Task: estimate the r²SCAN result for Ta9Ir2S6 (P-62m, No. 189).
Answer: lightness (L*) 76, a* 2, CIELAB b* 3 and chroma C* 4